Simulation summary

Compound; Space group; Theory; Fully quasi-harmonic mean linear thermal expansivity at T = 300 K computed with r2SCAN [ppm/°C]; Degree of cancellation of the positive thermal expansivity contribution by negative-γ phonon modes at T = 300 K (r2SCAN meta-GGA) [%]
Sm5Ir2Bi; I4/mcm, tetragonal; r2SCAN; 16.1; 0.00
Ta5Sb4; I4/m, tetragonal; r2SCAN; 8.9; 0.00